At the PET-OMat-S (machine-learned potential) level, tetragonal WAl₂Cu (P4/mmm, #123) shows a cell volume (4 atoms) of 57.76 Å³. At the DFT-r2SCAN level, WNi2Pt (I-4m2) shows a cell volume (Z = 2) of 102.8 Å³. According to vdW-DF2, orthorhombic lithium caesium sulphate (CsLiSO₄) (Pnma, #62) has a cell volume (28 atoms) of 473.5 Å³. According to DFT-PBEsol, orthorhombic MnNb₂Ge (Ama2, #40) has a cell volume (16 atoms) of 236.2 Å³. According to DFT-PBEsol, hexagonal ScInAl (P6̄m2, #187) has a cell volume (3 atoms) of 59.68 Å³. According to PET-OMAD-S (machine-learned potential), orthorhombic Mg₂LaPt (Cmcm, #63) has a cell volume (Z = 4) of 367.8 Å³. At the DFT-r2SCAN level, cubic YThIr₂ (Fm3̄m, #225) shows a cell volume (16 atoms) of 344.5 Å³. According to r²SCAN+U, rodolicoite (ferric orthophosphate) has a cell volume (Z = 3) of 249.1 Å³. At the DFT-PBEsol level, cubic Hf₂MnRu (Fm3̄m, #225) shows a cell volume of 254.2 Å³ and a number of formula units Z of 4. At the DFT-PBEsol level, orthorhombic thallium monoiodide shows a cell volume (Z = 4) of 296.2 Å³. At the DFT-PBEsol level, tetragonal Cu₂In (P4/nmm, #129) shows a cell volume (Z = 2) of 91.39 Å³ and a volume per atom of 15.23 Å³. At the PET-OMat-S (machine-learned potential) level, tetragonal CoFe₃Ni₄ (P4/mmm, #123) shows a cell volume of 88.82 Å³ and a number of atoms in the cell of 8. At the MS-PBEl level, orthorhombic LaCuAl₃ (Fmm2, #42) shows a cell volume of 392.4 Å³ and a number of atoms in the cell of 20. At the DFT-HSE06 level, MgBe(CN2)2 (C222) shows a cell volume (16 atoms) of 186.1 Å³. At the MACE-MPA-0 (machine-learned potential) level, orthorhombic Ba₃HfSn₂O₉ (Cmmm, #65) shows a cell volume (Z = 2) of 441.4 Å³. According to PET-OMat-S+D3(BJ) (machine-learned potential), hexagonal MgZn₂S₃ (P6₃mc, #186) has a cell volume (12 atoms) of 244.7 Å³. At the DFT-r2SCAN level, orthorhombic Nb₄Au (Fmmm, #69) shows a cell volume of 355.8 Å³ and a number of atoms in the cell of 20. At the DFT-PBEsol level, TaSnC2 (P-4m2) shows a cell volume (4 atoms) of 60.43 Å³. At the DFT-PBE level, tetragonal PbSn₄Se₅ (I4/mmm, #139) shows a cell volume of 569.6 Å³, a number of atoms in the cell of 20 and a volume per atom of 28.48 Å³. At the DFT-r2SCAN level, tetragonal thorium(IV) tungstate (ThW₂O₈) (I4/m, #87) shows a cell volume of 426.1 Å³, a number of atoms in the cell of 22 and a volume per atom of 19.37 Å³. At the DFT-PBEsol level, M'-LuTaO4 (P2/c) shows a cell volume (Z = 2) of 141.6 Å³. At the DFT-PBEsol level, hexagonal Mo₃Rh (P6₃/mmc, #194) shows a cell volume of 119.2 Å³ and a number of formula units Z of 2. According to DFT-r2SCAN, orthorhombic tritin tetraoxide (Sn₃O₄) (Pbam, #55) has a cell volume (Z = 2) of 231.6 Å³. At the PET-OMAD-S+D3(BJ) (machine-learned potential) level, KMgLaWO6 (F-43m) shows a cell volume of 486.1 Å³ and a number of atoms in the cell of 40.